First-principles data

| Crystal | Symmetry | System | Theory | Remark | Result |
|---|---|---|---|---|---|
| Sc2MnSnC | P4/mmm | - | r2SCAN meta-GGA | - | largest magnetic moment from the spin density integrated over an atomic sphere 3.35 Bohr magnetons |
| AgTl5 | I4/mcm | - | PET-OMat-S (machine-learned potential) | without LO-TO splitting | highest-frequency Γ mode without LO–TO splitting 84 1/cm |
| LaCu3Se3 | R-3 | - | r2SCAN meta-GGA | - | average QTAIM atomic volume of La 21.3 Å3; average QTAIM atomic volume of Cu 14.4 Å3; average QTAIM atomic volume of Se 27.9 Å3 |
| BaSr2Ga | P4mm | - | HSE06 hybrid DFT | - | density of electronic states g(E) within roughly 0.2 eV on either side of the Fermi level 0.599 states/eV per atom; Fermi velocity averaged over the Fermi surface 3.523 10⁵ m/s |
| HfZrSn | P4/nmm | - | MACE-MPA-0 (machine-learned potential) | without LO-TO splitting | highest-frequency Γ mode without LO–TO splitting 168 1/cm |
| Sc5ZrAl3 | P6_3/mcm | - | r2SCAN meta-GGA | - | magnetization 0.061 T; spin polarization at E_F 42 % |
| PbCu3InS4 | Ama2 | constrained to the BaCu3InS4 lattice | DFT (PBEsol) | - | strong optical absorption onset E_onset at 10 μm⁻¹ 1.418 eV; reflectance (589 nm) 38.17 %; refractive index at 589 nm 3.570; k at 589 nm 1.487; refractive index at 193 nm 1.608; k at 193 nm 2.109 |
| Li4Cu | I4/mmm | - | BEEF-vdW | - | density of electronic states g(E) within roughly 0.2 eV on either side of the Fermi level 0.420 states/eV per atom |